Simulation summary

When La2HfZrGe2 (space group Immm) is calculated with GGA-PBEsol, the unit cell volume (12 atoms) is 290.6 Å³ and the volume per atom is 24.21 Å³. When In2AlAs3 (space group Cmc2_1) is calculated with r2SCAN+rVV10, the unit cell volume is 626.6 Å³ and the number of atoms in the cell is 24. When ordered Si2.5Ge0.5N4 (space group Cc) is calculated with r²SCAN, the unit cell volume is 600.8 Å³ and the number of atoms in the cell is 56. We ran GGA-PBEsol on ordered Na0.75Li0.25S (space group P-6m2) and found that its unit cell volume (8 atoms) is 164.0 Å³ and its volume per atom is 20.50 Å³. When SrCuO2(O2) (space group P-1) is calculated with r²SCAN, the unit cell volume is 158.8 Å³ and the number of atoms in the cell is 12. We ran r²SCAN on Pd6Cu5Ga (space group Cmmm) and found that its unit cell volume (Z = 2) is 320.2 Å³. We ran r²SCAN on RbNa3Cu2P2 (space group Pm) and found that its unit cell volume is 177.1 Å³, its number of formula units Z is 1 and its volume per atom is 22.14 Å³. We ran r²SCAN on Ag2ZnSiSe4 (space group I-4) and found that its unit cell volume (16 atoms) is 385.6 Å³ and its volume per atom is 24.10 Å³. When SiSe2 (space group P-3m1) is calculated with BEEF-vdW (remark: doubtful: it relaxed to a cell whose proportions differ from the given one's by over 8%), the unit cell volume (Z = 1) is 71.12 Å³. We ran PET-OMat-S+D3(BJ) (machine-learned potential) on Bi4Se3 (space group R-3m) and found that its unit cell volume (hexagonal axes, 42 atoms) is 1265 Å³ and its volume per atom is 30.11 Å³. We ran PET-MAD-S 1.6 (machine-learned potential) on Al2B2P3Sb (space group R3m) and found that its unit cell volume (hexagonal axes) is 424.6 Å³ and its number of atoms in the cell is 24. When Sr2In2S5 (space group Ima2) is calculated with r²SCAN, the unit cell volume (36 atoms) is 943.4 Å³. When HgPbSTe (space group R3m) is calculated with r²SCAN, the unit cell volume (hexagonal axes) is 420.3 Å³ and the number of formula units Z is 3. We ran r2SCAN+rVV10 on HgGa2Si6Se2 (space group R-3m) and found that its unit cell volume (hexagonal axes, Z = 3) is 762.0 Å³. We ran SevenNet-0 (machine-learned potential) on Pt2Cu3 (space group I4/mmm) and found that its unit cell volume (10 atoms) is 135.7 Å³. We ran GGA-PBE on Ca2PdAu (space group Fm-3m) and found that its unit cell volume (Z = 4) is 372.0 Å³. We ran HSE06 on NaInO2 (space group R-3m) and found that its unit cell volume (hexagonal axes) is 148.7 Å³, its number of atoms in the cell is 12 and its volume per atom is 12.39 Å³. We ran PBE+D3(BJ) on SnCdO2 (space group P2_1/m) and found that its unit cell volume is 137.0 Å³ and its number of formula units Z is 2. We ran GGA-PBEsol on Rb2SrMgSb2 (space group P-4m2) and found that its unit cell volume (6 atoms) is 230.9 Å³ and its volume per atom is 38.48 Å³. We ran MACE-MPA-0 (machine-learned potential) on Pb2HfTiO6 (space group P4/mmm) and found that its unit cell volume is 135.1 Å³, its number of atoms in the cell is 10 and its volume per atom is 13.51 Å³. We ran r²SCAN on Li2MnF6 (space group I4_122) and found that its unit cell volume (Z = 4) is 940.3 Å³. We ran GGA-PBEsol on TiWO5 (space group Amm2) and found that its unit cell volume (14 atoms) is 180.7 Å³. When ScO2 (space group C2/m) is calculated with r²SCAN, the unit cell volume is 126.5 Å³ and the number of formula units Z is 4. When Al2CoCu2 (space group Fmmm) is calculated with r²SCAN, the unit cell volume (Z = 4) is 238.9 Å³ and the volume per atom is 11.95 Å³. When Rh2ZnIn5 (space group P4_2/m) is calculated with PET-OMAD-S (machine-learned potential), the unit cell volume (16 atoms) is 336.1 Å³ and the volume per atom is 21.01 Å³. We ran GGA-PBEsol on Cu3PS4 (space group Pc) and found that its unit cell volume is 280.0 Å³, its number of atoms in the cell is 16 and its volume per atom is 17.50 Å³. When Sc4Ni2Hg5 (space group P2/m) is calculated with r²SCAN, the unit cell volume is 216.1 Å³, the number of formula units Z is 1 and the volume per atom is 19.65 Å³. We ran PET-OMat-S (machine-learned potential) on Zr4Cu4Si3GeAs4 (space group I-42m) and found that its unit cell volume (32 atoms) is 525.1 Å³. We ran SevenNet-0 (machine-learned potential) on BaAl2ZrO6 (space group R32) and found that its unit cell volume (hexagonal axes, Z = 3) is 334.5 Å³. When Ru3PtNi8 (space group C2/m) is calculated with GGA-PBEsol, the unit cell volume (Z = 2) is 278.2 Å³. When Ga2Al4As3Sb3 (space group P3m1) is calculated with PET-OMat-S (machine-learned potential), the unit cell volume is 323.7 Å³ and the number of formula units Z is 1. We ran GGA-PBEsol on YLaAl2O6 (space group R-3) and found that its unit cell volume (hexagonal axes, 30 atoms) is 407.8 Å³.